When CoSn4Bi (C2/c) is calculated with r²SCAN, the magnitude of the Co spin magnetic moment with spin-orbit coupling is 0.77 μB and the total spin magnetization with SOC is 0.71 μB per formula unit. When IrPt₆Zn (C2/m) is calculated with r²SCAN, the magnitude of the Ir spin magnetic moment with spin-orbit coupling is 0.12 μB and the total spin magnetization with SOC is 0.29 μB per formula unit.